Calculated properties

compound, symmetry, functional, result
SrSc₂Ni₃ intermetallic, P4/mmm, DFT-r2SCAN, hull distance 179 meV/atom; atomisation energy per atom 4.19 eV atom⁻¹; DOS(E_F) 0.67 per eV per atom; bare Sommerfeld coefficient 9.42 mJ/(mol K²); ρ_calc 5.47 g/cm3
HfZrTiNi4As4, Pm, DFT-r2SCAN, hull distance 27 meV/atom; atomisation energy per atom 5.05 eV atom⁻¹; DOS(E_F) 0.23 per eV per atom; bare Sommerfeld coefficient 5.8 mJ/(mol K²); ρ_calc 8.29 g/cm3; spin-orbit-corrected formation energy per atom -0.792 eV atom⁻¹
yttrium titanium antimonide YTiSb, I4/mmm, DFT-r2SCAN, hull distance 54 meV/atom; atomisation energy per atom 4.66 eV atom⁻¹; DOS(E_F) 0.60 per eV per atom; bare Sommerfeld coefficient 4.23 mJ/(mol K²); ρ_calc 6.00 g/cm3; spin-orbit-corrected formation energy per atom -0.879 eV atom⁻¹
titanium germanide Ti₃Ge, Cmcm, DFT-r2SCAN, hull distance 47 meV/atom; atomisation energy per atom 4.94 eV atom⁻¹; DOS(E_F) 0.48 per eV per atom; bare Sommerfeld coefficient 4.48 mJ/(mol K²); ρ_calc 5.60 g/cm3